DFT results

crystal & space group & case & functional & remark & result & experiment \\
\hline
Rb$_{2}$B$_{4}$O$_{5}$(OH)$_{4}$·H$_{2}$O & #2 & - & hybrid DFT (HSE06) & - & calculated E$_{g}$ 6.95 eV & - \\
KHgCrF$_{6}$ & #163 & - & r2SCAN+U & - & Weiss temperature -7.9 K & - \\
LiTlTeSe$_{3}$ & #63 & - & r2SCAN+rVV10 & - & interband contribution to ε$_{2}$ at 0.5 eV 16; interband contribution to ε$_{2}$ at 0.75 eV 8.8; interband contribution to ε$_{2}$ at 1 eV 7.7; interband contribution to ε$_{2}$ at 1.25 eV 11; interband contribution to ε$_{2}$ at 1.5 eV 14; interband contribution to ε$_{2}$ at 2 eV 24 & - \\
Cu$_{3}$Si & - & (0001) thin film, roughly 8 Å in thickness, outermost Cu sites occupied by Ag & DFT-PBEsol & doubtful & D(E) averaged from about 0.2 eV below to about 0.2 eV above E$_{F}$ 0.405 states/eV per atom & - \\
TiGeTe$_{6}$ & #12 & 600 K & r2SCAN+rVV10 & - & median mean free path of heat carriers 12 nm; median heat-carrier speed 1.4 km/s; median heat-carrier lifetime 7.1 ps & - \\
SrC & #12 & - & r2SCAN+rVV10 & - & closest C–C contact distance 1.28 Å; shortest Sr–C distance 2.65 Å & - \\
RbGaSbH & #156 & - & DFT-PBEsol & - & C$_{13}$ 13.67 GPa; C$_{33}$ 30.18 GPa; C$_{44}$ 15.80 GPa; Poisson's ratio (Hill) 0.237; polycrystalline longitudinal sound velocity 3.353 km/s; shear sound speed (polycrystalline) 1.967 km/s & - \\
Sc$_{4}$Au$_{6}$CuAg & #107 & - & hybrid DFT (HSE06) & - & D(E) averaged from about 0.4 eV below to about 0.4 eV above E$_{F}$ 0.278 states/eV per atom; isotropic shear modulus μ (Hill approximation) 48.52 GPa; polycrystalline Young's modulus (Hill) 128.2 GPa; maximum phonon frequency at Γ (simulation cell) 245.5 1/cm; Poisson's ratio (Hill) 0.321; polycrystalline longitudinal sound velocity 3.957 km/s & - \\
Sc$_{8}$Co$_{2}$Bi & #12 & - & DFT (r2SCAN) & - & mean Bader atomic volume of scandium 15.7 Å^3; mean Bader atomic volume of cobalt 35.3 Å^3; mean Bader atomic volume of bismuth 44.6 Å^3 & - \\
Fe$_{3}$N & #182 & - & PBEsol+DMFT & - & long-time d-shell moment in the paramagnet (maximum over sites) 1.535 μ_B; maximum equal-time d-shell moment 2.282 μ_B; quasiparticle mass enhancement 3.506 & - \\
chalcopyrite BeSiN2 & I-42d & +1% biaxial strain in the (110) plane & mBJ & - & calculated minimum direct energy gap 5.120 eV & - \\
SiSn & #164 & -1% uniaxial deformation along [11-20] & SG4 & doubtful: the gap is so narrow that the bands may be crossed or inverted & calculated minimum direct energy gap 0.159 eV & - \\
ScOsGe & #189 & - & DFT-PBEsol & - & cell volume per atom 15.8 Å3/atom & - \\
Mg$_{2}$AlCr$_{3}$S$_{8}$ & #166 & - & r2SCAN and HSE06 & - & frequency ω of the strongest infrared-active mode 306 1/cm; maximum IR mode intensity 1391 km/mol; total IR intensity 5682 km/mol; highest longitudinal-optic (LO) polar mode frequency 438 1/cm & - \\
schafarzikite-type MgSb$_{2}$O$_{4}$ & - & v$_{O}$, 8h position, fractional coordinates 0.13, 0.4, 0 & r2SCAN with HSE06 band edges & further charges may be stable & ZPL (h⁺ capture at q = +1) 1.90 eV; lattice reorganization energy λ (h⁺ capture, initial q = +1) 1.54 eV; average phonon energy for hole capture in charge state +1 27 meV; HR factor S, lower limit (h⁺ capture, charge state +1) 57.1; classical hole capture barrier from the configuration coordinate diagram (initial charge +1) 0.02 eV & - \\
V$_{3}$O$_{5}$F$_{3}$ & #9 & - & r2SCAN+U & - & depth of the opposite-spin VBM below the overall VBM 1.72 eV; CBM offset between the two spin channels 0.66 eV & - \\
ScMgZn$_{3}$ & #63 & - & DFT (r2SCAN) & - & principal EFG component V$_{zz}$ at the Sc site -2.24 ×10²¹ V/m²; EFG asymmetry parameter η at the Sc site 0.28; Sc NQCC (absolute value) 11.9 MHz; frequency of the uppermost Sc NQR line 2.54 MHz; principal EFG component V$_{zz}$ at the Mg site -0.47 ×10²¹ V/m²; EFG asymmetry parameter η at the Mg site 0.14 & - \\
R-3m Bi(0001)/R-3m KSmS$_{2}$(10-11) & - & - & r2SCAN+rVV10 with HSE06 band edges & this method failed a lab check: a barrier's change between two metals on one substrate; 4f levels left out & Schottky barrier Φ$_{n}$ 1.13 eV; Schottky barrier Φ$_{p}$ 1.96 eV & - \\
Y$_{5}$Mg$_{3}$ & #123 & - & DFT (r2SCAN) & - & mean Bader atomic volume of yttrium 26.8 Å^3; mean Bader atomic volume of magnesium 32.1 Å^3 & - \\
MgO & - & As migration by the interstitial mechanism, rock-salt, charge +3 & DFT (r2SCAN) & this method missed its lab check & migration energy for three-dimensional diffusion 1.90 eV & - \\
ZrRh$_{3}$ in contact with GaP(110) & - & - & DFT (r2SCAN) & - & specific interfacial energy -0.25 J/m2 & - \\
Zn$_{2}$STe & #160 & shear strain of +3.6% between the [0001] and [1-100] directions & hybrid DFT (HSE06) & - & lowest zone-center optical phonon frequency (negative if imaginary) 36.69 1/cm & - \\
tetragonal zircon BiVO$_{4}$(110) surface & - & terminated by 2 O, with BiV beneath, from the bulk band edges & hybrid DFT (HSE06) & - & surface ionization potential (IP) 8.34 eV & - \\
BaBeH$_{4}$ & #137 & - & DFT (r2SCAN) & - & calculated E$_{g}$ 3.49 eV & - \\
Ru$_{2}$GeSi(001) surface & #4 & thickness t = 9.5 Å & optB88-vdW & - & electron work function 4.84 eV & - \\
Sc$_{2}$CuZn$_{2}$ & #12 & - & DFT (r2SCAN) & - & 44 component of the elastic stiffness tensor in Voigt notation 73.9 GPa; 55 component of the elastic stiffness tensor in Voigt notation 55.8 GPa; 66 component of the elastic stiffness tensor in Voigt notation 5.8 GPa; 15 component of the elastic stiffness tensor in Voigt notation -9.0 GPa; 25 component of the elastic stiffness tensor in Voigt notation 5.2 GPa; 35 component of the elastic stiffness tensor in Voigt notation 0.8 GPa & - \\
HfF$_{4}$ & #84 & - & r2SCAN0, of the electrons alone, at long wavelengths & - & double refraction 0.001; optical refractive index 1.557 & HfF4 (C2/c): size of the birefringence 0.04 (at 589 nm) \\
VInAsF$_{6}$ & #143 & - & DFT (r2SCAN) & - & ρ 3.274 g/cm3; length of lattice vector a 5.674 Å & - \\
largely disordered La3Cd on amorphous ZrO2 & - & - & r2SCAN with HSE06 band edges & a learned potential made the glass; doubtful & Schottky barrier Φ$_{p}$ 4.341 eV & - \\
HfP$_{2}$S$_{6}$ & #43 & Cl$_{S}$, 16b lattice site, (x, y, z) = (0.01, 0.27, 0.33), growth limit where this defect forms most easily & r2SCAN+rVV10 with HSE06 band edges & - & defect formation energy at the valence band maximum (q = +1) -0.37 eV; defect formation energy at the valence band maximum (q = -1) 2.60 eV & - \\
Sc$_{2}$ZrSn & #123 & - & DFT (r2SCAN) & - & volume dependence of the magnetic moment, ∂ln m/∂ln V 1.90; bulk modulus (K) 77.6 GPa & - \\
wurtz-stannite Cu$_{2}$ZnSiS$_{4}$ & - & 300 K & DFT (r2SCAN) & - & median mean free path of heat carriers 200 nm; median heat-carrier speed 2.7 km/s; median heat-carrier lifetime 61 ps & - \\